Calculated properties

## L-SbOF (#62)
DFT-r2SCAN results
Fröhlich electron–LO-phonon coupling constant α for the conduction band: 3.59
Fröhlich polaron binding energy for electrons: 184.8 meV
dimensionless Fröhlich parameter α (holes): 3.92
large hole polaron binding energy: 198.3 meV
mean longitudinal optical phonon energy ħω_LO: 49 meV
ε∞ (polaron model input): 3.69